LiTiO(PO4) (space group P-1) | r2SCAN | conventional cell volume (Z = 4) 346.2 Å³
C₁₂H₁₂N₂O₆ (space group P1̄) | r2SCAN+rVV10 | conventional cell volume (Z = 1) 287.4 Å³ | volume per atom 8.980 Å³
magnesium manganese oxide (Mg₂MnO₃) (space group I4/mmm) | r2SCAN | conventional cell volume (Z = 2) 118.3 Å³ | volume per atom 9.860 Å³
Bi₃GeSbSe₇ (space group P3m1) | LDA | conventional cell volume (12 atoms) 310.0 Å³